La2O3 glass, C_O; hybrid DFT (HSE06) (remark: this method failed its lab check; a learned potential made the glass; often metastable); standard deviation over sites of the transition level above valence band (0/-1): 0.40 eV
HfO2 glass, Ti_i; hybrid DFT (HSE06) (remark: this method failed its lab check; a learned potential made the glass); standard deviation over sites of the transition level above valence band (+4/+3): 0.30 eV; standard deviation over sites of the transition level above valence band (+3/+2): 0.22 eV; standard deviation over sites of the transition level above valence band (+2/+1): 0.33 eV; standard deviation over sites of the transition level above valence band (+1/0): 0.29 eV; standard deviation over sites of the transition level above valence band (+2/0): 0.21 eV